Simulation summary

- NbIr2Cu (space group I4/mmm): DFT-PBEsol bulk modulus B0 282 GPa
- α-SnS (space group Pnma, #62), hole-type charge carriers: HSE06 with spin–orbit coupling thermoelectric power (TEP) at 300 K with doping of 1e+18 per cubic centimetre 510 μV K⁻¹, thermoelectric power (TEP) at 300 K with doping of 1e+19 per cubic centimetre 313 μV K⁻¹, thermoelectric power (TEP) at 300 K with doping of 1e+20 per cubic centimetre 134 μV K⁻¹, thermoelectric power (TEP) at 300 K with doping of 1e+21 per cubic centimetre 33 μV K⁻¹
- Ti3Ru4Pt (space group Pmmm, #47): MACE-MPA-0 (machine-learned potential) ΔHf -0.6 eV atom⁻¹
- ZrO2 (space group P4_2/nmc, #137), substitutional Ni impurity at the Zr site, growth conditions giving the lowest defect formation energy: r2SCAN with HSE06 band edges (remark: further charges may be stable) E_form at the VBM (q = +2) -0.07 eV, E_form at the VBM (q = +1) 1.93 eV, E_form at the VBM (q = 0) 2.98 eV, E_form at the VBM (q = -1) 4.50 eV, E_form at the VBM (q = -2) 6.82 eV